First-principles data

## rhombohedral MgO8S2Sr in R-3, neutral S vacancy (VS), at the S-rich extreme
r²SCAN results
net moment change: 0.0 Bohr magnetons